Computed values

Task: estimate the GGA-PBEsol result for In2La3 in Immm, no. 71.
Answer: unit cell volume (Z = 2) 305.0 Å³

Task: estimate the r²SCAN+U result for Fe5Na3O9 in C2/c, no. 15.
Answer: unit cell volume (Z = 4) 858.8 Å³ and volume per atom 12.63 Å³

Q: What does r²SCAN+SOC give for C3NNb4 in Fmm2, no. 42?
A: The unit cell volume (32 atoms) is 364.3 Å³ and the volume per atom is 11.38 Å³.

Task: estimate the rev-vdW-DF2 result for ordered TaSe2.25S0.75 in Pm, no. 6.
Answer: unit cell volume (16 atoms) 333.1 Å³ and volume per atom 20.82 Å³

Q: What does SevenNet-l3i5 (machine-learned potential) give for Ta2Mn3Si in R-3m?
A: The unit cell volume (hexagonal axes, 18 atoms) is 238.3 Å³.

Q: What does HSE06 hybrid DFT give for WZr4 in P-1, no. 2?
A: The unit cell volume (Z = 1) is 108.9 Å³.

Q: What does GGA-PBE give for NTi?
A: The unit cell volume (Z = 4) is 76.56 Å³ and the volume per atom is 9.570 Å³.

Q: What does r2SCAN meta-GGA give for MgCuP in P4/nmm?
A: The unit cell volume (6 atoms) is 89.76 Å³.

Task: estimate the MACE-MPA-0 (machine-learned potential) result for MnNiSe3 in R-3, no. 148 (remark: not the ground state).
Answer: unit cell volume (hexagonal axes, Z = 6) 570.7 Å³

Q: What does rigid-ion Morse (force field) give for B3 MgO?
A: The unit cell volume (8 atoms) is 97.00 Å³.

Task: estimate the r2SCAN meta-GGA result for AgSbSn in P4/nmm, no. 129.
Answer: unit cell volume 152.0 Å³ and number of formula units Z 2

Task: estimate the DFT-LDA result for GaAlSb2 in P-4m2.
Answer: unit cell volume 112.4 Å³ and number of formula units Z 1